DFT results

[r2SCAN] Na2(SH)Br (space group #11): V_zz(H) = 2.21 ×10²¹ V/m², H quadrupolar asymmetry parameter η_Q = 0.01, H quadrupolar coupling constant C_Q (absolute value) = 0.153 MHz, max. NQR freq. (H) = 0.115 MHz, V_zz(S) = 19.1 ×10²¹ V/m², S quadrupolar asymmetry parameter η_Q = 0.03
[r2SCAN] Ti2Ni-type Hf2Rh: V_zz(Rh) = 9.90 ×10²¹ V/m², Rh quadrupolar asymmetry parameter η_Q = 0.00